First-principles data

Q: What does PBEsol give for Co2AlInO8 [P-1, triclinic] (ferromagnetic)?
A: The magnetic moment is 0.33 μB per atom.

Q: What does r2SCAN give for Nb2Ni2In [P4/mbm]?
A: The interband ε2 (3 eV) is 18 and the interband ε2 (5 eV) is 9.9.

Task: estimate the r2SCAN+rVV10 result for KIn(C2O4)2·4H2O [I41/a, tetragonal].
Answer: quadrupole coupling size (In) 86.5 MHz, highest NQR line (In) 14.4 MHz, field gradient Vzz (C) 3.79 ×10²¹ V/m² and field gradient's asymmetry (C) 0.36

Task: estimate the HSE06 result for PbSnMgSe3 [P21/m, monoclinic].
Answer: calculated band gap 1.48 eV

Q: What does HSE06 give for GdNiP [P63/mmc, hexagonal]?
A: The calculated band gap is 0.00 eV.

Task: estimate the r2SCAN+rVV10 with HSE06 band edges result for Si on Se's site in Ba2SiSe4 [P21/m] (site 2e at 0.59 0.25 0.36).
Answer: transition level above valence band (-1/-2) 2.51 eV and transition level below conduction band (-1/-2) 0.74 eV

Q: What does r2SCAN+rVV10 give for In2AlAs3 [I-4m2, tetragonal]?
A: The quadrupole coupling size (Al) is 3.12 MHz and the highest NQR line (Al) is 0.937 MHz.

Task: estimate the r2SCAN+rVV10 result for C26H36N2O2 [P-1, triclinic].
Answer: energy above hull 119 meV/atom, cohesive energy 4.69 eV/atom and density 1.32 g/cm³

Q: What does PET-OMAD-S (machine-learned potential) give for the (11-20) surface of PtAu2 [P-3m1] (5.7 Å film)?
A: The surface energy is 1.56 J/m².

Task: estimate the HSE06 result for a Ge-on-Sb antisite in GeSb4S7 [P21/m, monoclinic] (2e site (0.85, 0.25, 0.45)) (remark: further charges may be stable).
Answer: transition level above valence band (+1/-1) 0.24 eV and transition level below conduction band (+1/-1) 1.39 eV

Task: estimate the r2SCAN result for SrGaZr2N4 [Cmcm].
Answer: states at the Fermi level 0.19 per eV per atom

Q: What does rVV10 give for La2CCl2 [P-3m1, trigonal] (remark: without LO-TO splitting)?
A: The highest zone-center phonon is 426 cm⁻¹.

Q: What does r2SCAN give for Er3As2Te (10-12) [P-3m1, trigonal] (remark: on (10−12), next to Er)?
A: The energy of H2O's fragments side by side in r2SCAN is -1.42 eV.

Q: What does WC give for a neutral Sn interstitial in CdSnCl6 [R-3, rhombohedral] (32-atom simulation cell, with respect to the elemental phases) (remark: doubtful: it includes the strain energy of another functional's geometry)?
A: The formation energy is -0.26 eV.

Q: What does r2SCAN give for BiAlSbO6 [P-31c]?
A: The daylight through a 10 nm film is 74 %, the width of hyperbolic range is 0.03 eV and the mean interband ε2 from 800 to 2500 nm is 0.40.

Task: estimate the r2SCAN result for CsSb2F7 [C2/c, monoclinic].
Answer: bulk over shear modulus 1.86, longitudinal sound speed 2.58 km/s, transverse sound speed 1.44 km/s, mean sound speed 1.61 km/s, Debye temperature 181 K and minimum lattice thermal conductivity 0.44 W/(m K)

Q: What does the study of a defect (r2SCAN, against HSE06's band edges) give for a B substitutional on C in RbScAl4CTeSe5 [Cm, monoclinic]?
A: The defect's formation energy in mid-gap, under the growth that favours it is 0.74 eV.

Q: What does r2SCAN's bands fitted to HSE06's (with spin-orbit coupling) give for CsRbCa2H6 [Fm-3m, cubic] (temperature: 600, bands: hse06, doping: 21)?
A: The band gap of the bands used, in HSE06 with spin-orbit coupling, negative for an overlap is 4.33 eV.

Q: What does r2SCAN give for Ni12Zn3Ga [P4/mmm, tetragonal]?
A: The states at the Fermi level is 0.63 per eV per atom.

Task: estimate the r2SCAN result for Ac(BH4)3 [Fm-3c].
Answer: field gradient's asymmetry (H) 0.17, quadrupole coupling size (H) 0.121 MHz and highest NQR line (H) 0.096 MHz

Task: estimate the r2SCAN result for Mg3AgZn2 [P4/mmm, tetragonal].
Answer: absorption of a small sphere in water (400 to 700 nm) 6.9 μm²/μm³ and absorption of a small sphere in water (700 to 1350 nm) 1.5 μm²/μm³

Task: estimate the r2SCAN result for Y2CuGa [P4/mmm, tetragonal].
Answer: interband ε2 (0.5 eV) 22, interband ε2 (0.75 eV) 20, interband ε2 (1 eV) 22, interband ε2 (1.25 eV) 25, interband ε2 (1.5 eV) 28 and interband ε2 (2 eV) 18

Task: estimate the r2SCAN result for Fe3Pd4Cu [P4/mmm].
Answer: unscreened plasma energy of free electrons 6.32 eV, least unscreened plasma energy over polarisations 5.85 eV, plasmonic quality −ε1/ε2 at 633 nm 0.27, sunlight absorbed by an opaque piece 34 %, daylight through a 10 nm film 20 % and width of hyperbolic range 0.00 eV

Q: What does r2SCAN give for MgHg3RhNi [C2/m, monoclinic]?
A: The lattice constant a is 5.815 Å, the lattice constant b is 9.148 Å, the lattice constant c is 5.261 Å, the density is 10.92 g/cm³, the mean distance to the nearest neighbour is 2.657 Å and the β of the conventional cell is 121.1 °.